compound, symmetry, system, theory, result
BaSc31Se32, P4/mmm, -, r2SCAN, bulk modulus 85 GPa
C₁₀H₁₇Cl₄N₃V, P1̄, -, r2SCAN+rVV10, electron density of states mass 15 m_e; effective density of conduction states at 300 K 1.4e+21 per cm³; distance to the next conduction band of its spin 0.38 eV; hole density of states mass 19 m_e; effective density of valence states at 300 K 2.1e+21 per cm³; distance to the next valence band of its spin 0.93 eV
Al₈C₃N₄, R3̄m, -, r2SCAN, mean phonon frequency (Al) 389 cm-1; mean phonon frequency (C) 668 cm-1; mean phonon frequency (N) 565 cm-1
Sn₄CuCo₃, P3m1, -, HSE06, calculated band gap 0.00 eV
VAu3, Pm-3m, -, optB88-vdW, calculated band gap 0.00 eV
MnCu2Ga, Fm-3m, started as Fm-3m, r2SCAN-L, net magnetic moment 0.92 μB/atom
InHfPt₂, P6₃/mmc, -, r2SCAN, mean interband ε2 from 800 to 2500 nm 16
NiCoSi₄, Pmmn, "substitutional Fe on the Co site (FeCo), 1 in 4", r2SCAN, lattice constant a 3.773 Å; lattice constant b 5.342 Å; lattice constant c 7.535 Å; mean distance from the doped site to its 8 nearest neighbours 2.291 Å; change in volume per atom 0.207 %
LaCaPS, R3m, "(101̄7) facet, terminated by a half layer of S, with Ca beneath, from the bulk band edges", r2SCAN+rVV10, surface electron affinity 3.53 eV
PtYSi, Pnma, -, r2SCAN, field gradient Vzz (Y) 0.67 ×10²¹ V/m²; field gradient's asymmetry (Y) 0.10; field gradient Vzz (Si) 2.62 ×10²¹ V/m²; field gradient's asymmetry (Si) 0.15
Ta₁₆FeZn₇N₃₂, P1, (1 0 0) facet, r2SCAN, surface energy 1.46 J/m2
Rb(H2Se)(SeH), Cmc21, -, HSE06, calculated band gap 4.04 eV